We ran HSE on InCuAg (space group I4mm) (-4.5% (100) biaxial strain, out-of-plane dimension fixed) and found that its electronic DOS in a window of about ±0.2 eV centered on the Fermi energy is 0.187 states/eV per atom, its average Fermi velocity is 14.21 10⁵ m/s, its strain energy per atom is 47.68 meV atom⁻¹ and its average in-plane stress (tensile positive) is -11.32 GPa.
When the (10-10) surface of La3AgAl3Ge2 (space group P-62m) (6.3 Å film) is calculated with DFT-LDA, the electronic DOS in a window of about ±0.2 eV centered on the Fermi energy is 0.406 states/eV per atom.
We ran r2SCAN+SOC on MnNi6Ga (space group P4/mmm) and found that its electronic DOS in a window of about ±0.2 eV centered on the Fermi energy is 0.572 states/eV per atom, its largest atomic spin magnetic moment is 3.536 μB and its highest atom-resolved orbital moment mL in absolute value is 0.029 μB.
When Cu3Se2 (space group R32) (ε_biax = +1.2% in the (0001) plane) is calculated with r²SCAN, the electronic DOS in a window of about ±0.2 eV centered on the Fermi energy is 0.797 states/eV per atom, the strain energy per atom is 0.747 meV atom⁻¹ and the average in-plane stress (tensile positive) is 0.957 GPa.
When NiPtRu2 (space group Cmmm) is calculated with HSE03, the electronic DOS in a window of about ±0.2 eV centered on the Fermi energy is 0.963 states/eV per atom, the average Fermi velocity is 5.132 10⁵ m/s, the polycrystalline shear modulus in the Voigt-Reuss-Hill approximation is 150.3 GPa, the isotropic Young's modulus in the Voigt–Reuss–Hill (VRH) scheme is 386.0 GPa, the Poisson's ratio (Voigt–Reuss–Hill average) is 0.284 and the polycrystalline longitudinal elastic wave velocity vl is 5.889 km s⁻¹.
We ran PBEsol+SOC on SnMnZn (space group P4/nmm) (lattice parameters set to MgMnSn values) and found that its electronic DOS in a window of about ±0.2 eV centered on the Fermi energy is 0.751 states/eV per atom, its largest atomic spin magnetic moment is 3.529 μB and its highest atom-resolved orbital moment mL in absolute value is 0.019 μB.
We ran GGA-PBEsol on TiCoCu (space group I4mm) (at 7.5 GPa) and found that its electronic DOS in a window of about ±0.2 eV centered on the Fermi energy is 0.750 states/eV per atom, its average Fermi velocity is 2.121 10⁵ m/s and its spin polarization around the Fermi energy is -4.07 %.
When MoPd (space group Pmma) (+4.5% biaxial strain in the (100) plane) is calculated with OFR2, the electronic DOS in a window of about ±0.2 eV centered on the Fermi energy is 0.869 states/eV per atom and the average Fermi velocity is 3.363 10⁵ m/s.
When PbMoV2 (space group Ama2) is calculated with r²SCAN, the electronic DOS in a window of about ±0.2 eV centered on the Fermi energy is 0.467 states/eV per atom.
We ran HSE03 on PdNbGe (space group P-62m) and found that its electronic DOS in a window of about ±0.2 eV centered on the Fermi energy is 0.656 states/eV per atom.
We ran HSE on Ru2MoNb3 (space group Cmmm) and found that its electronic DOS in a window of about ±0.2 eV centered on the Fermi energy is 0.414 states/eV per atom.
When Zn2MnMgN (space group P4/mmm) is calculated with OFR2 (remark: not the ground state), the electronic DOS in a window of about ±0.2 eV centered on the Fermi energy is 0.380 states/eV per atom, the spin polarization around the Fermi energy is -32.46 % and the largest atomic spin magnetic moment is 2.932 μB.
We ran DFT-LDA on the ScPo (11-20) surface (space group P6_3/mmc) (film 8.0 angstroms in thickness) and found that its electronic DOS in a window of about ±0.2 eV centered on the Fermi energy is 0.953 states/eV per atom.
When CrZr4 (space group R-3m) is calculated with GGA-PBEsol, the electronic DOS in a window of about ±0.2 eV centered on the Fermi energy is 1.097 states/eV per atom, the polycrystalline shear modulus in the Voigt-Reuss-Hill approximation is 36.30 GPa, the isotropic Young's modulus in the Voigt–Reuss–Hill (VRH) scheme is 98.14 GPa, the stiffness matrix element C11 is 157.2 GPa, the stiffness matrix element C12 is 82.33 GPa and the stiffness matrix element C13 is 80.55 GPa.
We ran r2SCAN+D3(BJ)-ATM on the InZrSc (10-10) surface (space group P6_3/mmc) (film 8.6 angstroms in thickness) (remark: doubtful: the cells may differ in a second way, such as a distortion that only some of them made, so their differences needn't come from the stated change) and found that its electronic DOS in a window of about ±0.2 eV centered on the Fermi energy is 1.115 states/eV per atom.
When Mo2VZr2 (space group R-3m) is calculated with r2SCAN+SOC, the electronic DOS in a window of about ±0.2 eV centered on the Fermi energy is 1.101 states/eV per atom.